{"formula": "Rb3Co(CN)6", "sg": "P21/c", "xc": "HSE06", "theoretical minimum direct energy gap [eV]": 6.89, "theoretical band gap including spin-orbit coupling [eV]": 6.84}
{"formula": "KLiMgO2", "sg": "C2/m", "xc": "HSE06", "theoretical minimum direct energy gap [eV]": 5.20, "theoretical band gap including spin-orbit coupling [eV]": 5.13}
{"formula": "SrGa2S4", "sg": "Fddd", "case": "on the r2SCAN structure", "xc": "an optimally tuned hybrid with spin-orbit coupling", "theoretical minimum direct energy gap [eV]": 4.72}
{"formula": "C20H22Br2N2O2", "sg": "P-1", "xc": "HSE06", "theoretical minimum direct energy gap [eV]": 3.32, "theoretical band gap including spin-orbit coupling [eV]": 3.14}
{"formula": "EuZn(OH)4·H2O", "sg": "P-1", "xc": "HSE06", "theoretical minimum direct energy gap [eV]": 1.17}
{"formula": "RbAs", "sg": "P212121", "xc": "r²SCAN+rVV10", "theoretical minimum direct energy gap [eV]": 0.92}
{"formula": "NaAt", "sg": "Fm-3m", "xc": "HSE06", "theoretical minimum direct energy gap [eV]": 3.41, "theoretical band gap including spin-orbit coupling [eV]": 2.42, "theoretical lowest direct bandgap including spin-orbit interaction [eV]": 2.42}
{"formula": "SrPa2S6", "sg": "P-31m", "xc": "HSE06", "theoretical minimum direct energy gap [eV]": 2.96, "theoretical band gap including spin-orbit coupling [eV]": 2.78, "theoretical lowest direct bandgap including spin-orbit interaction [eV]": 2.78}
{"formula": "ordered Cs0.5K0.5NiCl4", "sg": "R-3", "xc": "HSE06", "theoretical minimum direct energy gap [eV]": 2.73}
{"formula": "C10H8CdN2O2S2", "sg": "P21/c", "xc": "r²SCAN+rVV10", "theoretical minimum direct energy gap [eV]": 2.80}
{"formula": "Ag2CdSiSe2S2", "sg": "C2", "xc": "GW (G₀W₀@r²SCAN)", "theoretical minimum direct energy gap [eV]": 1.96, "quasiparticle renormalization factor Z at the VBM": 0.77, "quasiparticle weight at the conduction band minimum": 0.80, "theoretical band gap including spin-orbit coupling [eV]": 1.83, "theoretical lowest direct bandgap including spin-orbit interaction [eV]": 1.93}
{"formula": "MgCu2P4", "sg": "Fddd", "xc": "HSE06", "theoretical minimum direct energy gap [eV]": 0.92, "theoretical band gap including spin-orbit coupling [eV]": 0.67}
{"formula": "Na2PaTe3", "sg": "C2/m", "xc": "HSE06", "theoretical minimum direct energy gap [eV]": 2.33}
{"formula": "BaAl4Sb2O12", "sg": "I4/m", "xc": "HSE06", "theoretical minimum direct energy gap [eV]": 5.46, "theoretical band gap including spin-orbit coupling [eV]": 5.46, "theoretical lowest direct bandgap including spin-orbit interaction [eV]": 5.46}
{"formula": "ordered Mg0.25Hg0.25Zn0.5Se", "sg": "I-42m", "xc": "GW (G₀W₀@r²SCAN)", "theoretical minimum direct energy gap [eV]": 2.27, "quasiparticle renormalization factor Z at the VBM": 0.77, "quasiparticle weight at the conduction band minimum": 0.80, "theoretical band gap including spin-orbit coupling [eV]": 2.16, "theoretical lowest direct bandgap including spin-orbit interaction [eV]": 2.16}
{"formula": "Na2CePuS4", "sg": "P2/m", "xc": "HSE06", "theoretical minimum direct energy gap [eV]": 2.70}
{"formula": "PbYb2Se4", "sg": "Pnma", "xc": "HSE06", "theoretical minimum direct energy gap [eV]": 1.32}
{"formula": "AlSiCN", "sg": "P3m1", "xc": "HSE06", "theoretical minimum direct energy gap [eV]": 5.36}
{"formula": "Cd(SH)Cl", "sg": "Pmn21", "xc": "r2SCAN", "theoretical minimum direct energy gap [eV]": 2.45}
{"formula": "Ba6Bi4O", "sg": "P4/mnc", "xc": "HSE06", "theoretical minimum direct energy gap [eV]": 0.32}
{"formula": "CeSc2Br6", "sg": "C2/m", "xc": "HSE06", "theoretical minimum direct energy gap [eV]": 0.59}
{"formula": "TbBe3P3", "sg": "R-3", "xc": "HSE06", "remark": "4f levels left out", "theoretical minimum direct energy gap [eV]": 1.53}
{"formula": "marcasite FeTe2", "sg": "Pnnm", "xc": "HSE06", "theoretical minimum direct energy gap [eV]": 1.68}
{"formula": "K4Zn7Sn6Sb10", "sg": "R3c", "xc": "HSE06", "theoretical minimum direct energy gap [eV]": 0.96, "theoretical band gap including spin-orbit coupling [eV]": 0.50, "theoretical density [g cm⁻³]": 5.07, "ΔE vs. competing phases [meV per atom]": 31}